HfMoO4 (space group I41/amd) by PET-OMat-S (machine-learned potential) -> unit cell volume (24 atoms) 256.0 Å³
K₆CdCl₈ (space group Fm-3m, No. 225) by PBE -> unit cell volume (60 atoms) 1995 Å³, volume per atom 33.24 Å³